Ni2CuLa2 (space group Immm, no. 71) / DFT (PBEsol) / volume of the conventional unit cell 188.4 Å³ / number of atoms in the cell 10
InSbOF5 (space group C2/m, no. 12) / SevenNet-0 (machine-learned potential) / volume of the conventional unit cell 505.9 Å³ / number of atoms in the cell 32
Ti3La2Si2O13 (space group P1, no. 1) / r2SCAN meta-GGA / volume of the conventional unit cell (20 atoms) 239.0 Å³ / volume per atom 11.95 Å³
Al2CaTe4 (space group I422, no. 97) / DFT-LDA / volume of the conventional unit cell (14 atoms) 409.4 Å³